In the laboratory, Br (solid) shows a heat of fusion of 0.05594 eV/atom.